Simulation summary

- tetragonal Na2PbOTe (space group P4/mmm, #123), constrained to the Na2CdOTe lattice: vdW-DF2 (remark: doubtful) extinction coefficient at 193 nm 1.625